At the optB88-vdW+U level, Ga$_2$Pd$_2$GdSi (Cmmm, no. 65) shows a net moment of 1.18 μB per atom.

At the r2SCAN+U level, Co$_2$Ag$_5$F$_{12}$ (C2/m, no. 12) shows a net moment of 0.00 μB per atom.

At the r2SCAN level, wilkmanite (Ni$_3$Se$_4$) shows a net moment of 0.06 μB per atom.

According to HSE06, a thin film exposing the (010) face of YLuO$_4$ (around 7 Å in thickness, indices relative to the ordered structure's axes, outermost Lu exchanged for Dy) has a net moment of 0.42 μB per atom.

According to r2SCAN, PuRb$_4$O$_5$ (I4, no. 79) has a net moment of 0.00 μB per atom.

At the HSEsol level, Re$_2$WS$_4$Se$_2$ (P$\bar{6}$m2, no. 187) (remark: doubtful: a missing or small moment may come from starting with too little spin, or none) shows a net moment of 0.00 μB per atom.

According to r2SCAN+U+rVV10, VGa$_2$I$_8$ (C2/m, no. 12) has a net moment of 0.00 μB per atom.

According to optB88-vdW, Al$_2$Co$_4$NiCr (R$\bar{3}$m, no. 166) has a net moment of 0.71 μB per atom.

According to r2SCAN, V$_3$GeCN (P$\bar{3}$m1, no. 164) has a net moment of 0.00 μB per atom.

At the r2SCAN+U+rVV10 level, AuMnAg$_2$Br$_6$ (R3, no. 146) shows a net moment of 0.42 μB per atom.

At the HSE06 level, TlRuF$_6$(11$\bar{2}$0) (R$\bar{3}$m, no. 166) (3.9 Å thin film) shows a net moment of 0.38 μB per atom.

According to r2SCAN+U, CoCeO$_4$ (I4$_1$/a, no. 88) has a net moment of 0.00 μB per atom.